Calculated properties

crystal & space group & experimental value & theory & magnetic polarization J [T] & absolute spin polarisation at the Fermi level [%] & energy gain of the FM state over the most stable alternative spin configuration [meV per magnetic atom] \\
\hline
yttrium iron cobalt boride YFeCo₃B & P6/mmm, No. 191 & saturation moment per atom = 0.717 μB & DFT (r2SCAN) & 0.00 & 0.0 & -8 \\